Crystal, Symmetry, System, Theory, V0 (PBEsol) [Å³ per atom], PBEsol formation energy [eV/atom]
GeZr2, I4/mcm, compare: mixture, PBEsol, 19.43, -0.809